- B4Bi2CaO10 [P-1]: r²SCAN E_f -2.38 eV/atom
- Hf8CN4 [R-3m]: r²SCAN E_f -1.36 eV/atom
- RuSiZr [Pnma]: PBEsol E_f -0.96 eV/atom
- BaGa2Pt3 [P6/mmm]: PBEsol E_f -0.83 eV/atom
- Cu5Ga2Pd [Pbam]: r²SCAN E_f -0.19 eV/atom
- pyrite-type copper disulfide: r²SCAN E_f -0.18 eV/atom
- Fe2La3O10 [C2/m]: r2SCAN+U E_f -2.41 eV/atom
- Co2NZr8 [C2/m]: r²SCAN E_f -0.47 eV/atom